First-principles data

crystal & symmetry & functional & result \\
\hline
TlPbI$_{3}$ & Cmcm & PBE0 & unit cell volume (20 atoms) 857.4 Å³ \\
ScCu$_{6}$Si$_{2}$ & P4/mmm & r2SCAN & volume of the unit cell (9 atoms) 118.7 Å³; volume per atom 13.19 Å³ \\
TaMoRhPt & Pmmm & WC & unit cell volume 60.64 Å³; number of formula units Z 1; volume per atom 15.16 Å³ \\
InGa$_{4}$AlNP$_{5}$ & Cm & PET-MAD-S 1.6 (machine-learned potential) & unit cell volume 465.7 Å³; number of atoms in the cell 24 \\
TlRuO$_{4}$Cl & C2/m & r2SCAN+rVV10 & volume of the unit cell (28 atoms) 528.1 Å³ \\
MgHgZnTe3 & Imm2 & PBEsol & unit cell volume 382.7 Å³; number of atoms in the cell 12 \\
Cd$_{2}$GeSe$_{4}$ & Fmm2 & PET-OMAD-S (machine-learned potential) & unit-cell volume 774.0 Å³; number of formula units Z 4 \\
Cu$_{13}$Ag$_{7}$ & P1 & r2SCAN & volume of the unit cell 271.8 Å³; number of formula units Z 1; volume per atom 13.59 Å³ \\